Within r2SCAN meta-GGA, ErRh4B4 in P42/nmc is found to have a unscreened plasma energy of free electrons of 3.74 eV, a least unscreened plasma energy over polarisations of 3.27 eV, a lowest plasmon of 17.96 eV, a plasmonic quality −ε1/ε2 at 633 nm of 0.03, a sunlight absorbed by an opaque piece of 44 % and a daylight through a 10 nm film of 24 %.
Tb2Rh3Si5 in C2/c, No. 15 was studied in r2SCAN meta-GGA, where its resistivity times mean free path along worst axis equals 44.4 ×10⁻¹⁶ Ω m².
La4Mg3Ga in R-3m, No. 166 (ε_[1-100] = +3%, uniaxial) was studied in MACE-MPA-0 (machine-learned potential), where its lowest optical phonon at the zone centre (negative if imaginary) equals 54.61 cm⁻¹.
Ba3Sr2LaTe6 in C2/m was studied in r²SCAN+rVV10, where its volume equals 39.0 Å³/atom.
Ba4InTaO8 in Cmmm was studied in r2SCAN meta-GGA, where its formation energy equals -2.95 eV/atom.
Within PBEsol+DMFT, NiGeF4 in C2/c, No. 15 is found to have a largest lasting moment of a d shell in the paramagnet of 1.932 μB and a largest instantaneous moment of a d shell of 1.949 μB.
C10H7BrN2 in P2_1/c, No. 14 was studied in r²SCAN+rVV10, where its electron density of states mass equals 2.8 m_e, its effective density of conduction states at 300 K equals 1.1e+20 per cm³, its distance to the next conduction band equals 0.02 eV, its hole mass equals 20 m_e, its hole density of states mass equals 13 m_e and its effective density of valence states at 300 K equals 1.1e+21 per cm³.
Within DFT-LDA, titanium diselenide in P6_3/mmc, No. 194 (remark: doubtful: it includes the strain energy of another functional's geometry) is found to have a formation energy of -1.13 eV/atom.
Within r2SCAN meta-GGA, Cu2TaGe in P4/mmm, No. 123 is found to have an electrons per atom (filled shells, Ge 4p) of 3.1 and a band centre from the Fermi level (filled shells, Ge 4p) of -4.36 eV.
The 121Sb Mössbauer spectrum of Sr3ScSb3 in P21/c was studied in r²SCAN+rVV10, where its mean isomer shift against InSb equals 1.30 mm/s.
Within r2SCAN meta-GGA, a neutral vacant arsenic site in SrAl2As2 in P6_3/mmc, No. 194 (As-rich growth conditions) is found to have a formation energy of 4.21 eV.
Pd6CuAu2Zn3 in Cmmm, No. 65 was studied in DFT (PBEsol), where its lowest optical phonon at the zone centre (negative if imaginary) equals 75.03 cm⁻¹.
Within r2SCAN meta-GGA, Ti4Ir3 in I4/mmm, No. 139 is found to have a formation energy of -0.83 eV/atom.
PbSnS2 in P2_1/m, No. 11 was studied in r²SCAN+rVV10, where its volume equals 25.0 Å³/atom.
Within r2SCAN meta-GGA, LiNbTeO6 in R3, No. 146 is found to have an electrons per atom (filled shells, Nb 4d) of 2.5, a band centre from the valence band top (filled shells, Nb 4d) of -3.60 eV, an electrons per atom (filled shells, Te 5s) of 0.6, a band centre from the valence band top (filled shells, Te 5s) of -9.37 eV, an electrons per atom (filled shells, Te 5p) of 1.2 and a band centre from the valence band top (filled shells, Te 5p) of -5.50 eV.
Within optPBE-vdW, Ga8P4As3Sb in P3m1, No. 156 is found to have a volume of 23.3 Å³/atom.
CuZn(110) on MoN(10−11) (δ-MoN structure) was studied in r²SCAN+rVV10, where its work of separation equals 2.96 J/m², its work of adhesion (at most twice the metal's surface energy) equals 2.96 J/m², its contact angle equals 33 degrees and its spacing equals 2.05 Å.
BiInSeS2 in P2_1/m, No. 11 was studied in r²SCAN+rVV10, where its hole mass (along b) equals 0.96 m_e, its hole mass (at 2° from c) equals 1.1 m_e and its hole mass (at 2° from the normal to the bc plane) equals 1.9 m_e.
Within DFT (PBEsol), Cu3AgZn2Si2Se8 in C2, No. 5 is found to have a mean electron effective mass of 0.06 m_e.
AuCu3-type UPb3(111) (slab thickness = 10.9 Å) was studied in DFT (PBEsol) (remark: not the ground state; doubtful), where its mean distance to the nearest neighbour equals 3.212 Å, its distance between the film's outermost nuclei equals 8.501 Å and its shortest distance between two atoms equals 3.150 Å.
TiMoAs2 in Pmc21 was studied in r2SCAN meta-GGA, where its volume equals 16.7 Å³/atom.
Within r2SCAN meta-GGA, MgPd6Al in P4/mmm, No. 123 is found to have a bulk modulus of 161 GPa.
Within r²SCAN+rVV10 shifted to the HSE06 gap, Ca2CuO2Br2 in I4/mmm, No. 139 is found to have a refractive index at 589 nm (across c) of 2.17 and a refractive index at 589 nm (along c) of 1.87.
a-As27Te73 (at.%) was studied in r²SCAN with HSE06's shift (remark: a learned potential made the glass; this method failed a lab check: Tauc gap, between like materials), where its theoretical Tauc gap equals 0.707 eV.
Within DFT (PBEsol), cadmium diarsenide in I4_122, No. 98 is found to have a formation energy of -0.04 eV/atom. In experiments on it, the formation enthalpy is -4.2 kcal/mol, or -0.0607 eV/atom (298 K).
Within r²SCAN+SOC, Rb4OBr2 in I4/mmm, No. 139 (remark: The undoped crystal's own electrons and holes change the coefficient by 10 μV/K or more up to 10¹⁹ per cm³ at 900 K, and the second set's often at heavier doping and lower temperature too. Those values hang on the gap, and on giving electrons and holes the same relaxation time. r2SCAN usually makes a gap too narrow. HSE06 gives these bands a gap of 1.70 eV) is found to have a undoped Seebeck coefficient with scattering by density of states (600 K) of -751 μV/K and a undoped Seebeck coefficient with scattering by density of states (900 K) of -501 μV/K.
Within DFT (PBEsol), neutral interstitial boron in AgAl5 in P3m1, No. 156 (48 atoms per supercell) is found to have a density of states within about 0.4 eV of the Fermi level of 0.371 states/eV per atom.
Within r²SCAN+SOC, AgTiF5 in Immm, No. 71 is found to have a r2SCAN gap with the coupling of 1.81 eV.
Within r2SCAN meta-GGA, TlCoZrS3 in P2_1/m, No. 11 is found to have an energy above hull of 0.0 meV/atom, a cohesive energy of 4.70 eV/atom, a density of 5.52 g/cm³ and a formation energy with spin-orbit coupling of -1.110 eV/atom.
Sc2SiS(11-20) in R-3m, No. 166 (slab thickness = 3.7 Å) was studied in r²SCAN+rVV10, where its surface ionization energy equals 4.42 eV.
The 193Ir Mössbauer effect in V2FeCoIr2Al2 in P-4m2, No. 115 was studied in r2SCAN meta-GGA, where its mean isomer shift against Ir metal equals 1.27 mm/s.
V6WMo2 in Fmmm, No. 69 was studied in r2SCAN meta-GGA, where its nearest neighbours (V–V) equals 2.51 Å, its nearest neighbours (V–Mo) equals 2.62 Å and its nearest neighbours (V–W) equals 2.65 Å.